compound	space group	theory	result
FeMoCl6	P-62m, #189	the RPA on the spins' coupling (on r²SCAN+U's orbitals)	FM stabilisation energy in the random-phase approximation (RPA) -137 meV per magnetic atom
VF4	I4/mmm, #139	the RPA on the spins' coupling (on r²SCAN+U's orbitals)	FM stabilisation energy in the random-phase approximation (RPA) -24 meV per magnetic atom; superexchange interaction via one bridging anion in the random-phase approximation -6.1 meV